monoclinic Mg2AsF in No. 11 / r²SCAN / net magnetization 0.00 μB per atom